Simulation summary

Crystal  Space group  Theory  Net magnetic moment [μB/formula unit]
Y3Se3S  I4132  DFT-r2SCAN  0.00